{"compound": "Mn2RhTe6 (manganese rhodium telluride)", "space_group": "No. 162", "method": "r²SCAN+rVV10", "cell volume (Z = 1) [Å³]": 231.2}
{"compound": "intermetallic In5GaBi", "space_group": "No. 123", "method": "r2SCAN", "volume of the conventional unit cell [Å³]": 188.7, "number of formula units Z": 1, "volume per atom [Å³]": 26.96}
{"compound": "Ta3W", "space_group": "P4/mmm", "method": "PET-MAD-S 1.6 (machine-learned potential)", "unit cell volume [Å³]": 69.75, "number of formula units Z": 1, "volume per atom [Å³]": 17.44}
{"compound": "HP-bismuth sesquioxide", "space_group": "No. 159", "method": "r2SCAN", "volume of the unit cell (Z = 4) [Å³]": 321.0, "volume per atom [Å³]": 16.05}
{"compound": "K2Au2SeS5", "space_group": "No. 5", "method": "r2SCAN", "unit-cell volume [Å³]": 547.8, "number of formula units Z": 2}
{"compound": "ScCoC2 (scandium cobalt carbide)", "space_group": "No. 38", "method": "r2SCAN", "volume of the unit cell [Å³]": 83.37, "number of atoms in the cell": 8, "volume per atom [Å³]": 10.42}
{"compound": "BaAu2SnSe4", "space_group": "I222", "method": "PBEsol", "unit cell volume [Å³]": 449.8, "number of atoms in the cell": 16}
{"compound": "ordered Hf0.5Zr0.5O2", "space_group": "No. 7", "method": "PBEsol", "volume of the conventional unit cell (12 atoms) [Å³]": 132.7, "volume per atom [Å³]": 11.06}
{"compound": "intermetallic Mg3VRh4", "space_group": "No. 123", "method": "PBEsol", "unit-cell volume (Z = 1) [Å³]": 114.2}
{"compound": "intermetallic La3PdZn", "space_group": "No. 12", "method": "SevenNet-l3i5 (machine-learned potential)", "unit cell volume [Å³]": 551.3, "number of atoms in the cell": 20}
{"compound": "Pd3PtGeSi3", "space_group": "P4mm", "method": "r2SCAN", "conventional cell volume [Å³]": 118.0, "number of atoms in the cell": 8, "volume per atom [Å³]": 14.75}
{"compound": "W2MoReC4", "space_group": "Pmm2", "method": "r2SCAN", "cell volume V (Z = 1) [Å³]": 82.08}
{"compound": "LaN (lanthanum mononitride)", "space_group": "No. 62", "method": "r²SCAN+rVV10", "cell volume V (8 atoms) [Å³]": 148.2}
{"compound": "MoSe", "space_group": "Pnma", "method": "r²SCAN+rVV10", "unit cell volume [Å³]": 132.3, "number of formula units Z": 4}
{"compound": "Ta2O5", "space_group": "Pbam", "method": "LDA", "unit cell volume (14 atoms) [Å³]": 233.3}
{"compound": "Zr4Al5B3", "space_group": "P-6m2", "method": "r²SCAN+D3(BJ)-ATM", "conventional cell volume [Å³]": 180.7, "number of atoms in the cell": 12}
{"compound": "Ba3HfTi2O9", "space_group": "P4/mmm", "method": "SevenNet-l3i5 (machine-learned potential)", "cell volume V (15 atoms) [Å³]": 206.2}
{"compound": "intermetallic Ni2AuIn4", "space_group": "No. 166", "method": "r2SCAN", "unit cell volume (hexagonal axes) [Å³]": 413.5, "number of atoms in the cell": 21, "volume per atom [Å³]": 19.69}
{"compound": "cubic BaPtAs", "method": "PBE", "unit cell volume (Z = 4) [Å³]": 321.6}
{"compound": "ScInS2Cl2", "space_group": "No. 13", "method": "r2SCAN", "conventional cell volume [Å³]": 297.2, "number of formula units Z": 2, "volume per atom [Å³]": 24.77}
{"compound": "niobium gallium carbide MAX phase", "space_group": "No. 194", "method": "PET-OMat-S (machine-learned potential)", "volume of the conventional unit cell [Å³]": 118.2, "number of formula units Z": 2}
{"compound": "ordered Sn0.5Si0.5C", "space_group": "No. 186", "method": "PET-OMat-S (machine-learned potential)", "unit cell volume [Å³]": 107.0, "number of atoms in the cell": 8}
{"compound": "intermetallic Ag4CuAl5", "space_group": "No. 187", "method": "PBEsol", "unit cell volume [Å³]": 156.4, "number of atoms in the cell": 10}
{"compound": "AcTh2P2 (actinium thorium phosphide)", "space_group": "No. 141", "method": "r2SCAN", "cell volume V [Å³]": 1216, "number of atoms in the cell": 40, "volume per atom [Å³]": 30.39}